* PdMg₂ (No. 225): PBEsol incompressibility 62 GPa
* TeSO₅ (No. 2): r2SCAN+rVV10 incompressibility 46 GPa
* CoGeAs (No. 14): r2SCAN incompressibility 130 GPa
* BiSc₃ (No. 139): r2SCAN incompressibility 64 GPa
* CsMnGa₂(PO₄)₃·2H₂O (No. 15): r2SCAN+U incompressibility 78 GPa
* Al₈Mn₄Tm (No. 139): r2SCAN incompressibility 98 GPa
* Zn₄PtNi₃ (No. 47): r2SCAN incompressibility 175 GPa
* Yb₄OCl₆ (No. 186): r2SCAN incompressibility 47 GPa
* CoLiRbSe₂ (No. 119): SevenNet-0 (machine-learned potential) (remark: not the ground state) incompressibility 21 GPa
* Sc5Mg4Zr (P4/mmm): r2SCAN incompressibility 54 GPa
* VHfP (No. 62): r2SCAN incompressibility 195 GPa
* NbGd₃O₇ (No. 62): r2SCAN incompressibility 134 GPa
* Al₄Co₃Fe₃Si₂ (No. 44): PBEsol incompressibility 219 GPa
* W₂HfN₃ (No. 155): PET-MAD-S 1.6 (machine-learned potential) incompressibility 304 GPa
* Sr₃As₂O (No. 55): r2SCAN+rVV10 incompressibility 49 GPa
* GdPtAs (P63/mmc): r2SCAN incompressibility 119 GPa
* CaCuGeO₄·H₂O (No. 14): r2SCAN incompressibility 85 GPa
* GaCu₂Ni₉ (No. 123): r2SCAN incompressibility 204 GPa
* LiNiO2 (P21/m): r2SCAN+U incompressibility 136 GPa
* Hf3CuO (Cmcm): r2SCAN incompressibility 170 GPa
* Ta₂Ba₄O₉ (No. 176): r2SCAN incompressibility 83 GPa
* α-LiUO₆As (No. 2): r2SCAN incompressibility 48 GPa
* In₂IrCa (No. 63): r2SCAN incompressibility 77 GPa
* inverse perovskite rubidium auride oxide: r2SCAN+rVV10 incompressibility 20 GPa